Calculated properties

In5Ta5O4(CN2)F20 (P4/nmm) / HSE06 / conventional cell volume: 1538 Å³ / number of formula units Z: 2
Mn4Co8Ga3Si (Pm-3m) / r2SCAN / conventional cell volume (16 atoms): 180.5 Å³